Calculated properties

Fe2VSe3 (P2_1/m, #11) / r2SCAN / T_MFA 2040 K / magnon bandwidth W 683 meV
Hf7Co2As2 (Imm2, #44) / r2SCAN / Bader volume averaged over Hf sites 16.4 Å³ / Bader volume averaged over Co sites 21.5 Å³ / Bader volume averaged over As sites 24.6 Å³
Li3InN2 (Ia-3, #206) / r2SCAN / V_zz(Li) 0.21 ×10²¹ V/m² / (V_xx − V_yy)/V_zz at the Li site 0.67 / magnitude of the Li quadrupole coupling constant 0.205 MHz / highest zero-field quadrupole resonance frequency of the Li nuclei 0.110 MHz / V_zz(In) 1.69 ×10²¹ V/m² / (V_xx − V_yy)/V_zz at the In site 0.00
MgCdSe2 (P-4m2), V on Mg's site / r²SCAN+rVV10 with HSE06 band edges / number of unpaired electrons (q = +1) 2 / number of unpaired electrons (q = 0) 3
Mg3Au5 (P4/mmm, #123) / r2SCAN / lightness (L*) 91 / redness (a*) 1 / CIE b* 10 / C*_ab 10
Sc2Co3In (P6_3/mmc, #194) / r2SCAN (remark: doubtful) / ΔH_f -0.29 eV per atom
Ga4Ge3O12 (P-1) / r²SCAN+rVV10 / volume per atom 9.7 Å³/atom
wurtzite beryllia (P6_3mc, #186), O interstitial / r²SCAN with HSE06 band edges (remark: further charges may be stable) / luminescence band width at 300 K for capture of a hole by the defect with charge -2 1.13 eV
BaLaMnNbO6 (P1, #1) / r²SCAN+U / mean Ba on-site force constant 127 N/m / mean La on-site force constant 151 N/m / mean Mn on-site force constant 136 N/m / mean Nb on-site force constant 447 N/m / mean O on-site force constant 158 N/m
ZnGe(As0.893P0.107)2 (I-42d, #122), random solid solution / HSE06 / calculated energy gap 1.17 eV
Th3NpO8 (I-43m, #217) / HSE06 / calculated E_g (direct) 3.51 eV
MgZn2Se3 (I-4m2), -2% biaxial strain in the (001) plane / WC / volume per atom 23.2 Å³/atom
TiSnO4 (Cm, #8), Fe-for-Sn substitution, Wyckoff site 2a, x = 0.68, y = 0, z = 0.65 / r²SCAN with HSE06 band edges (remark: further charges may be stable) / zero-phonon line for electron capture in charge state 0 2.35 eV / reorganization energy for electron capture by the q = 0 defect 1.17 eV / ⟨ħω⟩ (e⁻ capture, initial q = 0) 70 meV / lower bound on the HR factor for electron capture at charge 0 16.7 / classical ΔE_b for nonradiative electron capture at charge 0 0.29 eV / PL band maximum ħω_max for radiative capture of a CBM electron in charge state 0 1.18 eV
Ca2(PO4)Br (Pbcm) / r2SCAN / DOS effective mass m_d* of the conduction band 0.50 m_0 / conduction band effective density of states N_c at 300 K 8.8e+18 per cm³ / energy offset of the second conduction band from the first 0.60 eV / m_h* 1.2 m_0 / valence band DOS mass 8.0 m_0 / valence band effective density of states N_v at 300 K 5.6e+20 per cm³
Mg2Cu3Al (P63/mmc) / r2SCAN / V_zz(Mg) -0.20 ×10²¹ V/m² / (V_xx − V_yy)/V_zz at the Mg site 0.00 / magnitude of the Mg quadrupole coupling constant 0.953 MHz / highest zero-field quadrupole resonance frequency of the Mg nuclei 0.286 MHz / V_zz(Cu) -4.11 ×10²¹ V/m² / (V_xx − V_yy)/V_zz at the Cu site 0.69
Hf2N2Te (P-3m1, #164) / r2SCAN / volume per atom 16.4 Å³/atom